compound  symmetry  method  remark  result
Bi₂AsS₂  C2/m  rev-vdW-DF2  -  magnetic moment per formula unit 0.00 μB
Li₇Lu₃Cu₂As₆  P31m  r²SCAN  -  magnetic moment 0.00 μB per formula unit
Dy₃Co₂Si₃  Cmcm  r²SCAN  4f moments left out  net magnetic moment 0.00 μB per formula unit
La3RhIr2Sn3  P-62m  r²SCAN  -  total magnetic moment 0.00 μB/formula unit
Rb₂ZnCoCl₆  P3̄m1  PBEsol  another spin order may be lower  net moment per formula unit 3.0 μB
Cs₄V₂O₅  C2/c  r²SCAN  -  magnetic moment 0.00 μB/formula unit
Sc3GaO4  P21/m  r²SCAN  -  total magnetic moment per formula unit 0.00 μB
RbKHgBr₄  Cmcm  r²SCAN  -  net moment per formula unit 0.00 μB
gupeiite (triiron silicide)  -  PBE  -  total spin moment 4.80 μB per formula unit
Cr₂Pt₂AgAu₃  Fmmm  r²SCAN  another spin order may be lower  net magnetic moment 8.36 μB/formula unit
boron nitride  R3m  PBE  -  net moment per formula unit 0.00 μB
Ba2LaRuS5O  I4mm  HSE06  not the ground state  total magnetic moment 3.0 μB per formula unit
Ge(OH)F  P212121  r²SCAN+D4  -  net magnetic moment 0.00 μB per formula unit
CsHg(CO₃)F  P6̄  r²SCAN  -  total spin moment 0.00 μB/formula unit
CoNiZn2  P4/mmm  HSE06  other calculations of this phase find no net moment  total spin moment per formula unit 1.57 μB
Ba2La2V4O11  Cmmm  r²SCAN  -  total magnetic moment per formula unit 0.02 μB
Fe₃Co₂Ir₂In  Pmmm  PBEsol  another spin order may be lower  total spin moment per formula unit 12.94 μB
lithium borocarbide  P6̄m2  LDA  -  total magnetic moment per formula unit 0.00 μB
Mn2Sn  P-62m  PBEsol  another spin order may be lower  magnetic moment 6.13 μB per formula unit
NaNbTeS  P63mc  r²SCAN  -  net magnetic moment 0.00 μB per formula unit
Ta₂CrN₃  P6̄2m  LAK  another spin order may be lower  net moment per formula unit 1.68 μB
CuAuSn  P63/mmc  r²SCAN  -  net moment per formula unit 0.00 μB
HfFeCo₃Ni₃  P4mm  LDA  another spin order may be lower  total spin moment 7.49 μB/formula unit
rock salt dysprosium antimonide  -  r²SCAN+rVV10  4f moments left out  magnetic moment per formula unit 0.00 μB